Ho$_3$CuSiSe$_7$ in No. 173 by r2SCAN shifted to the HSE06 gap -> refractive index at 589 nm (across c) 3.04, refractive index at 589 nm (along c) 2.94
Y3RhPt2Zn2In in Amm2 by r²SCAN -> width of hyperbolic range 0.00 eV, mean interband ε2 from 800 to 2500 nm 39
akimotoite (MgSiO3) in R-3, N on O's site by HSE -> transition level above valence band (+3/+2) 0.68 eV, transition level below conduction band (+3/+2) 7.46 eV, transition level above valence band (+2/0) 1.67 eV, transition level below conduction band (+2/0) 6.47 eV, transition level above valence band (0/-1) 3.19 eV, transition level below conduction band (0/-1) 4.95 eV
NbRhB$_3$ in No. 63 by r²SCAN -> computed band gap 0.00 eV
Al/InAlP$_2$ (001) metal-semiconductor junction by r2SCAN with HSE06 band edges (remark: this method failed a lab check: a barrier's change between two contacts on one III–V crystal; this method failed a lab check: a barrier's change between two nitrides or other such compounds on Si or Ge) -> electron barrier 1.09 eV, hole barrier 1.14 eV
Li$_2$Be$_2$S$_3$ in No. 166 by HSE06+D3 -> computed least direct gap 4.92 eV, density 2.09 g/cm³, energy above competing phases 224 meV/atom
LiCrBr$_4$ in No. 10, nanosheet, number of layers: 3 by rVV10 -> cleavage energy 0.31 J/m2
Ba$_2$Ir$_4$Sn$_5$ in No. 63, 119Sn Mössbauer resonance by r²SCAN -> mean isomer shift against CaSnO3 or SnO2 1.75 mm/s